First-principles data

Crystal, Space group, System, Functional, Remark, Result
Cs2MoF5, P4/mmm, -, TASK, not the ground state, calculated band gap 1.89 eV
Ga(PHS3)(SH), P1, -, r2SCAN+rVV10 shifted to the HSE06 gap, -, refractive index at 589 nm (at 42° from a) 2.17; refractive index at 589 nm (at 25° from c) 2.31; refractive index at 589 nm (nearly perpendicular to the ac plane) 2.35
ZrS2Br2, C2/m, -, rVV10, -, bulk modulus 24 GPa
ScHf3C4, Pm-3m, (100) facet, DFT (r2SCAN), -, surface energy 1.82 J/m²
Li2BaMnV2O8, P-3, -, r2SCAN+U, -, isochoric specific heat at 298 K 0.598 J/(g K)
ErAgSn, P63mc, -, hybrid DFT (HSE06), -, undoped Seebeck coefficient with scattering by density of states (300 K) 6 μV/K; undoped Seebeck coefficient with scattering by density of states (600 K) 14 μV/K; undoped Seebeck coefficient with scattering by density of states (900 K) 18 μV/K
Li2SrAsH, Cmcm, "neutral Sr vacancy, 40-atom cell", hybrid DFT (HSE06), -, calculated widest gap near the Fermi level 1.849 eV; calculated gap between filled and empty levels 0.000 eV; largest spin moment on one atom 0.000 μB
Ni13Al2, P-1, -, DFT (r2SCAN), -, elastic constant (C45) -10.8 GPa; elastic constant (C46) 3.8 GPa; elastic constant (C56) 9.8 GPa